Computed values

* Al25Hf12.5O62.5 glass, point defect Co_{i}, site-averaged: hybrid DFT (HSE06) (remark: this method failed its lab check; a learned potential made the glass) effective Hubbard U in charge state +2 2.53 eV, effective Hubbard U in charge state +1 0.97 eV
* intermetallic CaLaY2 [#166]: DFT (r2SCAN) average Bader volume of Ca 21.6 Å^3, average Bader volume of La 38.6 Å^3, average Bader volume of Y 42.3 Å^3
* rubidium-intercalated graphite (RbC8), positive charge carriers (holes): r²SCAN + spin-orbit coupling (remark: The undoped crystal's own electrons and holes change the coefficient by 10 μV/K or more up to 10²¹ per cm³ at 300 K, up to 10²¹ at 600 K and up to 10²¹ at 900 K, and the second set's often at heavier doping and lower temperature too. Those values, of which some even have their sign reversed, hang on the overlap, and on giving electrons and holes the same relaxation time. r2SCAN can close a real gap. HSE06 gives these bands no gap) S at carrier concentration 1e+18 cm⁻³ and T = 600 K -14 uV/K, S at carrier concentration 1e+19 cm⁻³ and T = 600 K -14 uV/K, S at carrier concentration 1e+20 cm⁻³ and T = 600 K -14 uV/K, S at carrier concentration 1e+21 cm⁻³ and T = 600 K -16 uV/K
* Tl2VI5Br [#107]: DFT (PBEsol) net magnetization 0.11 Bohr magnetons per atom